Task: estimate the r2SCAN+rVV10 result for LuBN2 (R-3c).
Answer: unit-cell volume (hexagonal axes) 745.9 Å³, number of formula units Z 18 and volume per atom 10.36 Å³

Q: What does LDA give for gamma-magnesium silver antimonide?
A: The cell volume is 261.4 Å³, the number of atoms in the cell is 12 and the volume per atom is 21.79 Å³.

Task: estimate the r2SCAN+U+rVV10 result for Yb2Cu3(TeO3)4Cl4 (P-1).
Answer: conventional cell volume (Z = 1) 388.2 Å³ and volume per atom 15.53 Å³

Q: What does r2SCAN+U give for Mg4W2O9 (C2/c)?
A: The unit cell volume (60 atoms) is 642.0 Å³.